Computed values

* SnSi8C (Cm): DFT (PBEsol) cell volume 377.4 Å³, number of atoms in the cell 20
* MgHgS$_2$ (#160): r2SCAN+rVV10 cell volume V (hexagonal axes) 288.3 Å³, number of formula units Z 3
* HfNbVN3 (P312): HSE06 hybrid DFT unit cell volume (Z = 2) 129.4 Å³
* Cd$_4$S$_2$TeSe (#121): DFT-LDA conventional cell volume (16 atoms) 432.1 Å³
* Sr$_3$AlGaAs$_4$ (#5): PET-OMAD-S+D3(BJ) (machine-learned potential) volume of the conventional unit cell (36 atoms) 905.9 Å³
* CO2-III (Cmce): HSE06+D3 (remark: doubtful: two programs disagree under rVV10) unit-cell volume (Z = 4) 182.0 Å³
* VWCO (#156): DFT (PBE) unit-cell volume (4 atoms) 46.88 Å³
* K2PtCl6-type Rb$_2$WCl$_6$: r2SCAN meta-GGA unit-cell volume 992.8 Å³, number of formula units Z 4
* orthorhombic-I zirconia: rigid-ion Morse (force field) cell volume (24 atoms) 284.9 Å³
* Ta$_3$AgAu (#107): SevenNet-l3i5 (machine-learned potential) unit cell volume 182.8 Å³, number of atoms in the cell 10, volume per atom 18.28 Å³
* trigonal selenium (#154): PET-OMat-S+D3(BJ) (machine-learned potential) cell volume V 75.89 Å³, number of atoms in the cell 3, volume per atom 25.30 Å³
* Sr2BiTaO6 (P21/c): HSE06 hybrid DFT volume of the conventional unit cell 292.6 Å³, number of atoms in the cell 20
* Cs$_2$MgH$_4$ (#139): DFT (PBEsol) conventional cell volume 261.9 Å³, number of atoms in the cell 14
* Sc(HF$_2$)F$_2$ (#12): r2SCAN meta-GGA cell volume (Z = 2) 182.2 Å³
* TiW$_2$In (#129): r2SCAN meta-GGA cell volume 144.1 Å³, number of atoms in the cell 8, volume per atom 18.01 Å³
* potassium yttrium tetrafluoride (#166): PET-MAD-S 1.6 (machine-learned potential) cell volume V (hexagonal axes) 285.3 Å³, number of formula units Z 3
* Ca2BN2Cl (Pnma): r2SCAN meta-GGA volume of the unit cell 406.8 Å³, number of formula units Z 4
* Ti3Tc2Sn (P-3m1): DFT (PBEsol) volume of the unit cell 93.72 Å³, number of atoms in the cell 6
* TiAuZn (#194): TM conventional cell volume 95.05 Å³, number of atoms in the cell 6
* C15H24N2O4 (P1): r2SCAN+rVV10 cell volume 359.1 Å³, number of formula units Z 1
* Ta2NbGeSi5 (C2): PET-OMat-S (machine-learned potential) volume of the conventional unit cell (18 atoms) 270.2 Å³
* ScTi2N2 (Immm): r2SCAN meta-GGA unit cell volume 123.4 Å³, number of formula units Z 2, volume per atom 12.34 Å³
* InTlSe$_2$ (#140): DFT-LDA unit-cell volume 395.6 Å³, number of atoms in the cell 16
* SrSiB2O6 (P1): r2SCAN meta-GGA unit-cell volume 103.5 Å³, number of atoms in the cell 10, volume per atom 10.35 Å³